When Ti₂Co₃Al (#65) is calculated with r2SCAN meta-GGA, the net moment per formula unit is 2.00 μB.
When CaZnPbAs₂ (#160) is calculated with rev-vdW-DF2, the magnetic moment is 0.00 μB per formula unit.